DFT results

According to r2SCAN, U2Si (space group I4/mcm) has a volume of the conventional unit cell (Z = 4) of 251.0 Å³. According to r2SCANh, Li2PtS3 (space group C2/m) has a unit cell volume of 393.8 Å³ and a number of formula units Z of 4. At the PBEsol level, purple plague (Al2Au) (space group Fm-3m) shows a unit cell volume of 216.0 Å³ and a number of formula units Z of 4. At the r2SCAN level, Al2ZnB28 (space group P1) shows a unit cell volume of 484.8 Å³, a number of atoms in the cell of 62 and a volume per atom of 7.820 Å³. According to r2SCAN, In4GaScSb6 (space group Pmm2) has a cell volume of 411.5 Å³, a number of atoms in the cell of 12 and a volume per atom of 34.29 Å³. At the HSE06 level, GaHg2V (space group P4/mmm) shows a cell volume of 70.42 Å³ and a number of formula units Z of 1. According to r2SCAN, HfMn6GaSn5 (space group P-6m2) has a cell volume of 233.9 Å³, a number of formula units Z of 1 and a volume per atom of 17.99 Å³. According to HSE06, AlWS4 (space group C2/m) has a cell volume V of 454.9 Å³ and a number of formula units Z of 4. At the MACE-MPA-0 (machine-learned potential) level, glaserite-type NaK3Se2O8 shows a unit-cell volume of 236.8 Å³ and a number of formula units Z of 1. At the revPBE level, α-quartz GeO2 (space group P3_221) shows a unit-cell volume of 133.9 Å³ and a number of atoms in the cell of 9. At the SevenNet-l3i5 (machine-learned potential) level, EuSiN2 (space group P3m1) shows a unit cell volume of 56.22 Å³ and a number of formula units Z of 1. According to N12, PtFe7 (space group I4/mmm) has a volume of the conventional unit cell (16 atoms) of 189.0 Å³ and a volume per atom of 11.81 Å³. According to PBE, NiB (space group Pnma) has a unit cell volume (Z = 4) of 64.96 Å³. According to PBE+U, CoRbF4 (space group Amm2) has a unit cell volume of 595.1 Å³ and a number of atoms in the cell of 36. At the r2SCAN level, PtFe4W (space group F-43m) shows a unit-cell volume of 304.1 Å³ and a number of atoms in the cell of 24. According to PBEsol, AlSb (remark: doubtful) has a cell volume (Z = 4) of 234.8 Å³ and a volume per atom of 29.34 Å³. According to optB86b-vdW, NbTa3C2S4 (space group P3m1) has a volume of the unit cell of 159.3 Å³ and a number of formula units Z of 1. At the r2SCAN level, Li2BaGeS4 (space group I-42m) shows a unit cell volume of 360.7 Å³, a number of atoms in the cell of 16 and a volume per atom of 22.54 Å³. At the PET-MAD-S 1.6 (machine-learned potential) level, Nb2Hf2ZrN5 (space group Imm2) shows a unit cell volume of 229.1 Å³ and a number of atoms in the cell of 20. According to PET-OMAD-S (machine-learned potential), SrIrAl4Si2 (space group P4/mmm) has a cell volume (8 atoms) of 146.5 Å³. According to SevenNet-l3i5 (machine-learned potential), ZrLu2O5 (space group C2/c) has a cell volume of 446.1 Å³, a number of formula units Z of 4 and a volume per atom of 13.94 Å³. At the SevenNet-l3i5 (machine-learned potential) level, AlCr3 (space group Fm-3m) shows a unit-cell volume (16 atoms) of 205.5 Å³. According to PBEsol, Al2O3 (space group R-3) has a volume of the conventional unit cell (hexagonal axes, Z = 6) of 272.2 Å³ and a volume per atom of 9.075 Å³. According to PBEsol, GaNb4Ge (space group P4/mcc) has a cell volume V (Z = 2) of 200.0 Å³ and a volume per atom of 16.66 Å³. According to r2SCAN+U, MnMg9O10 (space group Cmmm) has a cell volume (40 atoms) of 380.0 Å³. At the r2SCAN level, Sr2AlTaO6 (space group I4/m) shows a unit-cell volume (20 atoms) of 236.1 Å³ and a volume per atom of 11.80 Å³. At the r2SCAN level, AgAu (space group Pmmn) shows a cell volume of 69.68 Å³, a number of atoms in the cell of 4 and a volume per atom of 17.42 Å³. According to PBE, AlScO3 (space group I4/mcm) has a cell volume (20 atoms) of 192.4 Å³. At the r2SCAN+rVV10 level, Al2LiO2N (space group Cmc2_1) shows a cell volume (24 atoms) of 241.2 Å³. According to PBEsol, YLa2P2 (space group P4/mbm) has a unit cell volume (Z = 2) of 244.7 Å³. At the PET-OMAD-S (machine-learned potential) level, K2TeI2Br2 (space group Pmmn) shows a conventional cell volume of 536.6 Å³, a number of formula units Z of 2 and a volume per atom of 38.33 Å³. At the r2SCAN level, SnPtZr6 (space group Pm-3) shows a unit cell volume (8 atoms) of 168.8 Å³ and a volume per atom of 21.10 Å³.